Calculated properties

r2SCAN predicts that ZrTi4In [Cmmm] has a net spin moment of 0.0 Bohr magnetons per atom.
r2SCAN predicts that Zr2MnPd [P4/mmm] has a net spin moment of 0.5 Bohr magnetons per atom.